Computed values

GW (G0W0 from r²SCAN) run on zinc telluride (ZnTe) (space group P6422, no. 181) finished: theoretical minimum direct band gap = 1.56 eV, quasiparticle residue at the top of the valence band = 0.78, quasiparticle renormalization factor Z at the CBM = 0.80, theoretical electronic band gap Eg with SOC included = 1.42 eV, theoretical smallest direct gap including spin–orbit coupling (SOC) = 1.44 eV; vs lab value: ZnTe (phase not stated): band gap 2.26 eV (300 K, direct; zincblende and wurtzite not distinguished); ZnTe (zinc blende, F-43m): band gap 2.25 eV
hybrid DFT (HSE06) run on Be5Sb2Te4 (space group I-4m2, no. 119) finished: theoretical minimum direct band gap = 1.60 eV, theoretical electronic band gap Eg with SOC included = 0.70 eV
hybrid DFT (HSE06) run on K2ScPuO6 (space group Fm-3m) finished: theoretical minimum direct band gap = 2.94 eV
hybrid DFT (HSE06) run on Na6WO6 (space group R-3) finished: theoretical minimum direct band gap = 4.51 eV, theoretical electronic band gap Eg with SOC included = 4.47 eV, theoretical smallest direct gap including spin–orbit coupling (SOC) = 4.48 eV
hybrid DFT (HSE06) run on zinc indium rhodium oxide (ZnInRhO4) (space group Imma, no. 74) finished: theoretical minimum direct band gap = 2.63 eV, theoretical electronic band gap Eg with SOC included = 2.64 eV
hybrid DFT (HSE06) run on Li3Ti4PdPt3In3Sn (space group R3m, no. 160) finished: theoretical minimum direct band gap = 1.25 eV
hybrid DFT (HSE06) run on gold titanium fluoride (AuTiF6) (space group C2/m, no. 12) finished: theoretical minimum direct band gap = 3.12 eV, theoretical electronic band gap Eg with SOC included = 2.94 eV
hybrid DFT (HSE06) run on TlNiAsBr6 (space group P312, no. 149) finished: theoretical minimum direct band gap = 3.03 eV, theoretical electronic band gap Eg with SOC included = 2.78 eV
hybrid DFT (HSE06) run on thallium protactinium oxide (TlPaO3) (space group Pm-3m, no. 221) finished: theoretical minimum direct band gap = 4.20 eV
hybrid DFT (HSE06) run on ZnAlAsS (space group R3m, no. 160) finished: theoretical minimum direct band gap = 2.27 eV
DFT (r2SCAN) run on cesium rubidium silver fluoride (Cs2RbAgF6) (space group Fm-3m, no. 225) finished: theoretical minimum direct band gap = 1.56 eV
hybrid DFT (HSE06) run on ordered SnTe0.25S0.75 (space group Pmn21, no. 31) finished: theoretical minimum direct band gap = 0.79 eV, theoretical electronic band gap Eg with SOC included = 0.61 eV, theoretical smallest direct gap including spin–orbit coupling (SOC) = 0.62 eV